First-principles data

r2SCAN predicts that TiC [P6_3mc, hexagonal] has a volume of the conventional unit cell of 95.25 Å³, a number of atoms in the cell of 8 and a volume per atom of 11.91 Å³.

HSE06 gives HfTeH2 [R3m, rhombohedral] a unit cell volume (hexagonal axes, 12 atoms) of 164.7 Å³.